Calculated properties

r2SCAN meta-GGA predicts that BaIn2 in Imma has a phonon cutoff energy of 17 meV. r2SCAN meta-GGA predicts that NbSn2 in Fddd, no. 70 has a phonon cutoff energy of 30 meV. r2SCAN meta-GGA gives LaPdPb in P-62m a phonon cutoff energy of 19 meV. r2SCAN meta-GGA predicts that Ti3CAs in Cmcm, no. 63 has a phonon cutoff energy of 82 meV. r2SCAN meta-GGA gives MgTa3Ru4 in I4/mmm, no. 139 a phonon cutoff energy of 42 meV. PBEsol on HSE06 bands predicts that n-type conduction in Al4CO4 in Cmc2_1, no. 36 has a phonon cutoff energy of 119 meV. r2SCAN meta-GGA gives A15 Zr3Au a phonon cutoff energy of 29 meV.